{"compound": "intermetallic RuRh3", "space_group": "Pm-3m, cubic", "system": "isolated Pd impurity", "method": "r2SCAN", "E_sol(Pd_Ru) [eV]": -0.27, "heat of solution of palladium on the ruthenium sublattice at the solubility limit [eV]": -0.27, "volume change per Pd atom substituting for Ru [Å^3]": 1.4}